Calculated properties

formula  symmetry  case  method  remark  result
Cu2Sn  Fd-3m, no. 227  -  PBEsol  -  volume 15.1 Å³ per atom
crystalline WN/amorphous ZrO2 interface  -  -  r2SCAN  a learned potential made the glass; this method failed its lab check  effective work function 3.942 eV
Cu2SnSiS4  I-42m, no. 121  -  HSE06  -  calculated band gap 1.21 eV
AgBiOSe  Pca21  -  r2SCAN  -  electron density of states mass 0.25 m_e; effective density of conduction states at 300 K 3.1e+18 per cm³; distance to the next conduction band 0.09 eV; hole mass 0.67 m_e; hole density of states mass 1.8 m_e; effective density of valence states at 300 K 6.1e+19 per cm³
Ag2GeTe3  Imm2, no. 44  -  r²SCAN+rVV10  -  states at the Fermi level 0.17 per eV per atom
Pd2Pt  I4/mmm, no. 139  -  r²SCAN + spin-orbit coupling  -  bound on the energy product 13 kJ/m³; spin magnetisation 0.26 T
SrMgZn2In  Imm2  -  r2SCAN  -  field gradient Vzz (Sr) 2.66 ×10²¹ V/m²; field gradient's asymmetry (Sr) 0.32; quadrupole coupling size (Sr) 19.6 MHz; highest NQR line (Sr) 3.24 MHz; field gradient Vzz (Mg) 1.02 ×10²¹ V/m²; field gradient's asymmetry (Mg) 0.66
Ba3Lu2O7  I4/mmm, no. 139  +2% biaxial strain in the (110) plane  PBEsol  -  lowest optical phonon at the zone centre (negative if imaginary) 28.80 cm⁻¹